DFT results

When a-Te₀.₇₆Sb₀.₁₃S₀.₀₆Ge₀.₀₅ is calculated with r²SCAN+rVV10 (remark: a learned potential made the glass; this method failed its lab check; its conductivities tend to be low), the thermal conductivity at 600 K from Allen-Feldman theory is 0.146 W/m·K.
When a-Te₀.₃₅As₀.₃₃Sb₀.₃₂ is calculated with r²SCAN+rVV10 (remark: a learned potential made the glass; this method failed its lab check; its conductivities tend to be low), the thermal conductivity at 600 K from Allen-Feldman theory is 0.149 W/m·K.
We ran r²SCAN+rVV10 on a-Se₀.₆Ge₀.₂₂Sb₀.₁₈ (remark: a learned potential made the glass; this method failed its lab check; its conductivities tend to be low) and found that its thermal conductivity at 100 K from Allen-Feldman theory is 0.141 W/m·K, its thermal conductivity at 150 K from Allen-Feldman theory is 0.150 W/m·K, its thermal conductivity at 200 K from Allen-Feldman theory is 0.153 W/m·K, its thermal conductivity at 250 K from Allen-Feldman theory is 0.155 W/m·K, its thermal conductivity at 400 K from Allen-Feldman theory is 0.157 W/m·K and its thermal conductivity at 500 K from Allen-Feldman theory is 0.158 W/m·K.
When amorphous C65B28H7 at 3.063 g/cm³ is calculated with r²SCAN+rVV10 (remark: a learned potential made the glass; the glass is under strong stress; this method failed its lab check; its conductivities tend to be low), the thermal conductivity at 100 K from Allen-Feldman theory is 0.431 W/m·K, the thermal conductivity at 150 K from Allen-Feldman theory is 0.849 W/m·K, the thermal conductivity at 200 K from Allen-Feldman theory is 1.29 W/m·K, the thermal conductivity at 250 K from Allen-Feldman theory is 1.70 W/m·K, the thermal conductivity at 400 K from Allen-Feldman theory is 2.58 W/m·K and the thermal conductivity at 500 K from Allen-Feldman theory is 2.93 W/m·K.
We ran r²SCAN+rVV10 on amorphous Sb41Se59 (remark: a learned potential made the glass; this method failed its lab check; its conductivities tend to be low) and found that its thermal conductivity at 600 K from Allen-Feldman theory is 0.191 W/m·K.
We ran r²SCAN+rVV10 on amorphous hafnium zirconium silicon aluminum oxynitride (Hf₀.₄₅Zr₀.₂₃Si₀.₁₈Al₀.₁₄O₁.₃₃₃N₀.₃₉₈) (remark: a learned potential made the glass; this method failed its lab check; its conductivities tend to be low) and found that its thermal conductivity at 600 K from Allen-Feldman theory is 0.963 W/m·K.
When a-Ti₀.₆₇Nb₀.₂₅Si₀.₀₈Ox is calculated with r²SCAN+rVV10 (remark: a learned potential made the glass; this method failed its lab check; its conductivities tend to be low), the thermal conductivity at 600 K from Allen-Feldman theory is 1.22 W/m·K.
We ran r²SCAN+rVV10 on amorphous hafnium yttrium silicon oxynitride (Hf₀.₅₈Y₀.₃₃Si₀.₀₉O₁.₂₈₉N₀.₃₆₄) (remark: a learned potential made the glass; this method failed its lab check; its conductivities tend to be low) and found that its thermal conductivity at 600 K from Allen-Feldman theory is 0.929 W/m·K.
When amorphous aluminum silicon barium oxynitride (Al₀.₄₁Si₀.₃₂Ba₀.₂₇O₁.₁₂₈N₀.₂₆₅) is calculated with r²SCAN+rVV10 (remark: a learned potential made the glass; this method failed its lab check; its conductivities tend to be low), the thermal conductivity at 600 K from Allen-Feldman theory is 0.831 W/m·K.
We ran r²SCAN+rVV10 on amorphous silicon-carbon (46 at.% Si and 54 at.% C, 2.310 g/cc) (remark: a learned potential made the glass; this method failed its lab check; its conductivities tend to be low) and found that its thermal conductivity at 100 K from Allen-Feldman theory is 0.438 W/m·K, its thermal conductivity at 150 K from Allen-Feldman theory is 0.684 W/m·K, its thermal conductivity at 200 K from Allen-Feldman theory is 0.855 W/m·K, its thermal conductivity at 250 K from Allen-Feldman theory is 0.970 W/m·K, its thermal conductivity at 400 K from Allen-Feldman theory is 1.14 W/m·K and its thermal conductivity at 500 K from Allen-Feldman theory is 1.19 W/m·K.
When a-Sn₀.₅₂Ga₀.₂₇In₀.₁₁Zn₀.₁Ox is calculated with r²SCAN+rVV10 (remark: a learned potential made the glass; this method failed its lab check; its conductivities tend to be low), the thermal conductivity at 600 K from Allen-Feldman theory is 0.932 W/m·K.